DFT results

orthorhombic GaInS2 (I222) / DFT (LDA) / volume of the unit cell (16 atoms): 338.8 Å³ / volume per atom: 21.18 Å³
monoclinic WSb2F (C2/m) / r2SCAN+rVV10 / volume of the unit cell: 2170 Å³ / number of formula units Z: 24 / volume per atom: 22.60 Å³
orthorhombic Al2CoRu (Cmmm) / DFT (r2SCAN) / unit cell volume (8 atoms): 98.77 Å³
hexagonal cesium cobalt trichloride (P63/mmc) / DFT-PBE / cell volume: 281.1 Å³ / number of atoms in the cell: 10 / volume per atom: 28.11 Å³
hexagonal ZnCaSi (P63/mmc) / vdW-DF3-opt1 / unit-cell volume (Z = 2): 121.8 Å³
rhombohedral Ga3InP4 (R3m) / MACE-MPA-0 (machine-learned potential) / cell volume (hexagonal axes, 24 atoms): 536.2 Å³ / volume per atom: 22.34 Å³
orthorhombic Cu3PtTi4 (Pmm2) / DFT (r2SCAN) / cell volume: 116.7 Å³ / number of atoms in the cell: 8
trigonal TaScC (P-3m1) / DFT (r2SCAN) / unit-cell volume: 92.28 Å³ / number of formula units Z: 2
orthorhombic SnCSi (Imm2) / DFT (LDA) / volume of the conventional unit cell (Z = 4): 195.9 Å³ / volume per atom: 16.33 Å³
orthorhombic SnPb2S3 (Imm2) / DFT-PBEsol / unit cell volume (12 atoms): 300.9 Å³
TiTaO4 (I41md) / BEEF-vdW / cell volume (24 atoms): 278.7 Å³ / volume per atom: 11.61 Å³
monoclinic Zn2Si2As3P (C2) / DFT (r2SCAN) / cell volume V: 332.5 Å³ / number of formula units Z: 2
orthorhombic AlLiNiSc (Imm2) / hybrid DFT (HSE06) / unit cell volume: 116.9 Å³ / number of formula units Z: 2 / volume per atom: 14.61 Å³
orthorhombic AlIn4As5 (Imm2) / DFT-PBEsol / cell volume: 540.0 Å³ / number of formula units Z: 2
rhombohedral BiScTe3 (R3m) / HSE06+D3 / conventional cell volume (hexagonal axes): 479.2 Å³ / number of atoms in the cell: 15
orthorhombic MoNb2TaP4 (Pmm2) / DFT (LDA) / unit cell volume: 120.7 Å³ / number of formula units Z: 1